* Rh6B3As (space group P21/m): r²SCAN unit cell volume (Z = 2) 245.0 Å³